| formula | symmetry | theory | result |
|---|---|---|---|
| triclinic Mg2 Mn1 O6 V1 | #1 | r²SCAN+U and HSE06 | longitudinal e<sub>max</sub> 2.82 C m⁻²; maximum longitudinal piezoelectric strain coefficient 13.4 pC/N; maximum shear piezoelectric charge constant 24.5 pC/N; absolute hydrostatic piezoelectric constant d<sub>h</sub> 9.7 pC/N; maximum longitudinal piezoelectric voltage coefficient 59.6 mV m/N; maximum k_t² 14.0 % |
| Ca2ZnP2 | Cmc21 | r2SCAN | longitudinal e<sub>max</sub> 0.84 C m⁻²; maximum longitudinal piezoelectric strain coefficient 17.9 pC/N; maximum shear piezoelectric charge constant 26.6 pC/N; absolute hydrostatic piezoelectric constant d<sub>h</sub> 4.0 pC/N; maximum longitudinal piezoelectric voltage coefficient 108 mV m/N; maximum k_t² 6.0 % |
| tetragonal Fe1 Mg1 O8 Se2 | #119 | r²SCAN+U and HSE06 | longitudinal e<sub>max</sub> 0.21 C m⁻²; maximum longitudinal piezoelectric strain coefficient 3.5 pC/N; maximum shear piezoelectric charge constant 8.5 pC/N; absolute hydrostatic piezoelectric constant d<sub>h</sub> 0.0 pC/N; maximum longitudinal piezoelectric voltage coefficient 36.5 mV m/N; maximum k_t² 0.3 % |
| orthorhombic bismuth tantalate | #30 | r2SCAN | longitudinal e<sub>max</sub> 3.32 C m⁻²; maximum longitudinal piezoelectric strain coefficient 45.5 pC/N; maximum shear piezoelectric charge constant 114 pC/N; absolute hydrostatic piezoelectric constant d<sub>h</sub> 16.6 pC/N; maximum longitudinal piezoelectric voltage coefficient 94.6 mV m/N; maximum k_t² 22.2 % |
| cubic aluminum nitride | #216 | r2SCAN | longitudinal e<sub>max</sub> 0.59 C m⁻²; maximum longitudinal piezoelectric strain coefficient 1.5 pC/N; maximum shear piezoelectric charge constant 2.6 pC/N; absolute hydrostatic piezoelectric constant d<sub>h</sub> 0.0 pC/N; maximum longitudinal piezoelectric voltage coefficient 20.7 mV m/N; maximum k_t² 1.0 % |
| half-Heusler HfRhSb | F-43m | r2SCAN | longitudinal e<sub>max</sub> 0.27 C m⁻²; maximum longitudinal piezoelectric strain coefficient 1.8 pC/N; maximum shear piezoelectric charge constant 3.1 pC/N; absolute hydrostatic piezoelectric constant d<sub>h</sub> 0.0 pC/N; maximum longitudinal piezoelectric voltage coefficient 9.7 mV m/N; maximum k_t² 0.2 % |
| trigonal Cd3 S1 Te2 | #156 | r²SCAN+rVV10 and r²SCAN | longitudinal e<sub>max</sub> 0.24 C m⁻²; maximum longitudinal piezoelectric strain coefficient 4.6 pC/N; maximum shear piezoelectric charge constant 6.7 pC/N; absolute hydrostatic piezoelectric constant d<sub>h</sub> 1.3 pC/N; maximum longitudinal piezoelectric voltage coefficient 49.5 mV m/N; maximum k_t² 0.8 % |
| monoclinic Rh1 Sn1 Ti1 | #8 | r2SCAN | longitudinal e<sub>max</sub> 1.59 C m⁻²; maximum longitudinal piezoelectric strain coefficient 11.5 pC/N; maximum shear piezoelectric charge constant 22.1 pC/N; absolute hydrostatic piezoelectric constant d<sub>h</sub> 3.4 pC/N; maximum longitudinal piezoelectric voltage coefficient 34.6 mV m/N; maximum k_t² 3.3 % |
| rhombohedral K1 Ni1 O9 P3 | #146 | r²SCAN+U and HSE06 | longitudinal e<sub>max</sub> 0.13 C m⁻²; maximum longitudinal piezoelectric strain coefficient 1.8 pC/N; maximum shear piezoelectric charge constant 3.2 pC/N; absolute hydrostatic piezoelectric constant d<sub>h</sub> 1.5 pC/N; maximum longitudinal piezoelectric voltage coefficient 43.2 mV m/N; maximum k_t² 0.4 % |
| LBO (LiB3O5) | Pna21 | r2SCAN | longitudinal e<sub>max</sub> 0.44 C m⁻²; maximum longitudinal piezoelectric strain coefficient 3.6 pC/N; maximum shear piezoelectric charge constant 7.8 pC/N; absolute hydrostatic piezoelectric constant d<sub>h</sub> 1.9 pC/N; maximum longitudinal piezoelectric voltage coefficient 63.6 mV m/N; maximum k_t² 2.0 % |
| rhombohedral Ca3 Lu4 O9 | #146 | r2SCAN | longitudinal e<sub>max</sub> 0.47 C m⁻²; maximum longitudinal piezoelectric strain coefficient 5.0 pC/N; maximum shear piezoelectric charge constant 10.3 pC/N; absolute hydrostatic piezoelectric constant d<sub>h</sub> 0.5 pC/N; maximum longitudinal piezoelectric voltage coefficient 35.6 mV m/N; maximum k_t² 0.8 % |
| half-Heusler GdNiBi | - | r²SCAN and HSE06 | longitudinal e<sub>max</sub> 0.22 C m⁻²; maximum longitudinal piezoelectric strain coefficient 2.6 pC/N; maximum shear piezoelectric charge constant 4.6 pC/N; absolute hydrostatic piezoelectric constant d<sub>h</sub> 0.0 pC/N; maximum longitudinal piezoelectric voltage coefficient 14.2 mV m/N; maximum k_t² 0.2 % |
| BaGeB2Se6 | P1 | r2SCAN | longitudinal e<sub>max</sub> 0.74 C m⁻²; maximum longitudinal piezoelectric strain coefficient 17.5 pC/N; maximum shear piezoelectric charge constant 34.7 pC/N; absolute hydrostatic piezoelectric constant d<sub>h</sub> 8.1 pC/N; maximum longitudinal piezoelectric voltage coefficient 163 mV m/N; maximum k_t² 6.1 % |
| monoclinic copper(II) iodate | #4 | r²SCAN and HSE06 | longitudinal e<sub>max</sub> 1.35 C m⁻²; maximum longitudinal piezoelectric strain coefficient 45.6 pC/N; maximum shear piezoelectric charge constant 40.8 pC/N; absolute hydrostatic piezoelectric constant d<sub>h</sub> 37.0 pC/N; maximum longitudinal piezoelectric voltage coefficient 438 mV m/N; maximum k_t² 42.1 % |
| rhombohedral Bi1 O3 Sr1 | #146 | r2SCAN | longitudinal e<sub>max</sub> 1.11 C m⁻²; maximum longitudinal piezoelectric strain coefficient 17.3 pC/N; maximum shear piezoelectric charge constant 35.0 pC/N; absolute hydrostatic piezoelectric constant d<sub>h</sub> 5.2 pC/N; maximum longitudinal piezoelectric voltage coefficient 61.1 mV m/N; maximum k_t² 3.0 % |
| trigonal ordered Mg<sub>0.5</sub>Hg<sub>0.5</sub>Se | #156 | r²SCAN+rVV10 and r²SCAN | longitudinal e<sub>max</sub> 0.39 C m⁻²; maximum longitudinal piezoelectric strain coefficient 9.4 pC/N; maximum shear piezoelectric charge constant 16.3 pC/N; absolute hydrostatic piezoelectric constant d<sub>h</sub> 0.5 pC/N; maximum longitudinal piezoelectric voltage coefficient 92.9 mV m/N; maximum k_t² 2.0 % |
| tetragonal Au1 Sc1 Te2 | #113 | r²SCAN+rVV10 and r²SCAN | longitudinal e<sub>max</sub> 0.83 C m⁻²; maximum longitudinal piezoelectric strain coefficient 11.8 pC/N; maximum shear piezoelectric charge constant 21.8 pC/N; absolute hydrostatic piezoelectric constant d<sub>h</sub> 0.0 pC/N; maximum longitudinal piezoelectric voltage coefficient 51.6 mV m/N; maximum k_t² 3.0 % |
| cubic Au3 Sb4 Sm3 | #220 | r²SCAN+rVV10 and r²SCAN | longitudinal e<sub>max</sub> 0.80 C m⁻²; maximum longitudinal piezoelectric strain coefficient 8.3 pC/N; maximum shear piezoelectric charge constant 14.5 pC/N; absolute hydrostatic piezoelectric constant d<sub>h</sub> 0.0 pC/N; maximum longitudinal piezoelectric voltage coefficient 31.3 mV m/N; maximum k_t² 1.6 % |
| trigonal F6 Ga1 In1 Si1 | #156 | r2SCAN | longitudinal e<sub>max</sub> 0.67 C m⁻²; maximum longitudinal piezoelectric strain coefficient 29.6 pC/N; maximum shear piezoelectric charge constant 62.6 pC/N; absolute hydrostatic piezoelectric constant d<sub>h</sub> 47.4 pC/N; maximum longitudinal piezoelectric voltage coefficient 89.7 mV m/N; largest squared electromechanical coupling factor for thickness-shear vibration 2.2 % |
| monoclinic ordered SnSe<sub>0.75</sub>S<sub>0.25</sub> | #6 | r²SCAN+rVV10 and r²SCAN | longitudinal e<sub>max</sub> 0.35 C m⁻²; maximum longitudinal piezoelectric strain coefficient 8.1 pC/N; maximum shear piezoelectric charge constant 16.8 pC/N; absolute hydrostatic piezoelectric constant d<sub>h</sub> 2.7 pC/N; maximum longitudinal piezoelectric voltage coefficient 31.2 mV m/N; maximum k_t² 0.8 % |
| rhombohedral Bi1 In1 Se2 | #160 | r²SCAN+rVV10 and r²SCAN | longitudinal e<sub>max</sub> 2.85 C m⁻²; maximum longitudinal piezoelectric strain coefficient 86.8 pC/N; maximum shear piezoelectric charge constant 82.0 pC/N; absolute hydrostatic piezoelectric constant d<sub>h</sub> 63.7 pC/N; maximum longitudinal piezoelectric voltage coefficient 120 mV m/N; maximum k_t² 30.4 % |
| tetragonal B1 P1 Se4 | #82 | r2SCAN | longitudinal e<sub>max</sub> 0.08 C m⁻²; maximum longitudinal piezoelectric strain coefficient 1.0 pC/N; maximum shear piezoelectric charge constant 3.0 pC/N; absolute hydrostatic piezoelectric constant d<sub>h</sub> 0.0 pC/N; maximum longitudinal piezoelectric voltage coefficient 12.7 mV m/N; maximum k_t² 0.1 % |